First-principles data

## K3SiSe3 (space group No. 12)
r2SCAN+rVV10 results
formation energy: -1.24 eV/atom